Q: What does GGA-PBEsol give for ScTiN2 (#166)?
A: The bulk modulus B is 257 GPa.

Q: What does r2SCAN+rVV10 give for Hg3Se2Cl2 (I213)?
A: The bulk modulus B is 28 GPa.

Q: What does PET-OMAD-S (machine-learned potential) give for CdHgZn2Se4 (#111)?
A: The bulk modulus B is 56 GPa.

Q: What does r²SCAN give for Sc4InN2S (#187)?
A: The bulk modulus B is 124 GPa.